Computed values

r²SCAN predicts that GaAlN₂ [Pmc2₁, No. 26] has a conventional cell volume of 87.12 Å³ and a number of formula units Z of 2.
HSE06 predicts that CaZr2Ir2 [I4/mmm] has a conventional cell volume (Z = 2) of 223.2 Å³.
r²SCAN gives CrTh2VS6 [P21/c] a conventional cell volume of 410.8 Å³ and a number of formula units Z of 2.
r²SCAN gives Mg₂ZnBN₃ [I4/mmm, No. 139] a conventional cell volume (Z = 4) of 293.5 Å³ and a volume per atom of 10.48 Å³.